Simulation summary

a-HfO2 covered by largely disordered CaW, interfacial oxygen 4.5 nm⁻² by DFT-r2SCAN (remark: a learned potential made the glass; this method failed its lab check) => effective metal work function 3.246 eV
Pt3B (space group P2221), Ga-on-B substitution, substitution level 1/8 by DFT-PBEsol => substitutional energy 0.98 eV
TaAl2 (space group Cmcm) by DFT-PBEsol => ρ(300 K) 15.2 micro-ohm cm
V14WAl (space group Cmmm) by DFT-r2SCAN => V 3d contribution to N(EF) in states per eV per V atom 0.94, W 5d contribution to N(EF) in states per eV per W atom 0.40, Al 3p contribution to N(EF) in states per eV per Al atom 0.25
Mg7Mn5O12 (space group P3m1) by r2SCAN+U => effective mass of electrons 0.55 mₑ
KTl2VS4 (space group Pmn21) by r2SCAN+rVV10 => theoretical band-gap energy 1.30 eV
BaAg6Sn6 (space group Immm) by DFT-r2SCAN => Ba 5d contribution to N(EF) in states per eV per Ba atom 0.37, Ag 4d contribution to N(EF) in states per eV per Ag atom 0.051, Sn 5s contribution to N(EF) in states per eV per Sn atom 0.088, Sn 5p contribution to N(EF) in states per eV per Sn atom 0.39
Ni3Si4 (space group C2/m) by DFT-r2SCAN => elastic tensor component C44 98.5 GPa, elastic tensor component C55 89.8 GPa, elastic tensor component C66 56.8 GPa, elastic tensor component C15 -20.4 GPa, elastic tensor component C25 -8.5 GPa, elastic tensor component C35 -26.7 GPa
Hf2Ag (space group I4/mmm) by PBEsol + spin-orbit coupling => transition temperature Tc calculated with μ* set to 0.10 0.00 K, transition temperature Tc calculated with μ* set to 0.16 0.00 K
Rb2PaPuSe4 (space group P2/m) by r2SCAN+rVV10 => absolute value of the spin moment μS at the Pa site (SOC included) 1.15 μ_B, absolute value of the spin moment μS at the Pu site (SOC included) 4.89 μ_B, net spin moment μS from a spin-orbit calculation 6.76 μB per formula unit
MnCo2Al4 (space group R-3m) by DFT-r2SCAN => formation energy -0.41 eV per atom
amorphous Si0.56Al0.44O1.78 by r2SCAN+rVV10 (remark: a learned potential made the glass) => minimum thermal conductivity κ_min at room temperature from the Cahill model 1.2 W/(m·K), Cahill–Pohl κ_min(T → ∞) 1.4 W/(m·K), longitudinal sound velocity 6.37 km s⁻¹, vT 3.70 km s⁻¹
C20H25NO4 (space group P1) by r2SCAN+rVV10 => energy above the ground-state hull 150 meV per atom, atomisation energy per atom 4.80 eV per atom, density 1.28 g/cm^3
NiPt3Te8 (space group C2/m) by r2SCAN+rVV10 => electron affinity of the monolayer 4.46 eV, layer thickness z_max − z_min from atomic coordinates 2.85 Å, bulk interlayer spacing 5.28 Å, shortest interlayer contact 3.43 Å
AgV2O6 (space group P-1), at 300 K by DFT-r2SCAN => median mean free path of heat carriers 10 nm, median vg of heat-carrying phonons 2.9 km s⁻¹, κ-weighted median phonon relaxation time 4.1 ps
Ca3Ga2Si3O12(110) slab (space group Ia-3d), top layer a half-occupied layer of O, then 2 O, from the bulk band edges by DFT-HSE06 => surface electron affinity (EA) 1.76 eV
β-Li3TaO4(001) slab (space group C2/c), top layer Li3TaO4, then Li3TaO4, from the bulk band edges by DFT-HSE06 => surface ionisation energy 7.76 eV
ZnIn2TeSe3 (space group P1), Se on Te's site, in the growth that favours it most by r2SCAN+rVV10 with HSE06 band edges => E_form at the VBM (q = 0) -0.02 eV
Sr5CaO6 (space group C2/m) by DFT-r2SCAN => bulk elastic modulus 96 GPa
K3Tl3CrBr8 (space group C2/m) by r2SCAN+U+rVV10 => dNN(Cr–Br) 2.60 Å, dNN(K–Br) 3.20 Å, dNN(Tl–Br) 3.27 Å
RuOsP4 (space group P2/m) by r2SCAN shifted to the HSE06 gap => theoretical absorption onset energy minus bandgap 0.64 eV, E_onset (direct absorption, α = 10/μm) 2.29 eV, direct absorption coefficient at 589 nm 7.3 per μm, limiting efficiency of a 0.5-micrometre-thick solar cell based on the direct absorption spectrum 15.1 %
Pa(SO4)2Cl (space group P-3m1) by DFT-r2SCAN => per-atom electron population of the occupied Cl(3p) states 5.2, band center ε_3p − E_VBM of occupied Cl states -1.12 eV, per-atom electron population of the occupied O(2p) states 4.7, band center ε_2p − E_VBM of occupied O states -3.17 eV
Rh2TaGa(112) slab (space group I4/mmm) by DFT-r2SCAN => specific surface energy 1.95 J/m^2
AgSbF6 (space group Ia-3), O-on-F substitution, growth conditions most conducive to defect formation by r2SCAN with HSE06 band edges (remark: further charges may be stable) => E_form at the VBM (q = -1) 3.25 eV
AlTe (space group R3m), at 6 gigapascals by B3LYP => theoretical band-gap energy 1.49 eV
In6MoO12 (space group R-3) by DFT-r2SCAN => formation energy -1.88 eV per atom
Cd2Br3Cl3 (space group C2), at 0.5 GPa by DFT-HSE06 => theoretical smallest direct gap 3.856 eV
Ga4GeSb2Te (space group I-42m), temperature: 600, bands: hse06, carriers: holes, doping: 19 by strained cells' stresses (r2SCAN+rVV10) => longitudinal modulus CL as entered in AMSET 99 GPa
Ca2Al3Si4 (space group Cmc21), (101) surface, ending in Ca over Al2Si2 by DFT-r2SCAN => E_vac − EF 3.75 eV
La2Ir4Ga3Sn (space group P-4m2) by DFT-r2SCAN => per-atom electron population of the occupied Sn(5p) states 2.5, DOS-weighted average of E − EF over occupied Sn 5p states -3.84 eV
BaSr2CaSe4 (space group P2/m), -3% uniaxial strain along [100] by AM05 => volume per atom 30.1 Å^3/atom
CaAg2SbS4 (space group I-4m2) by DFT-r2SCAN => volume per atom 21.0 Å^3/atom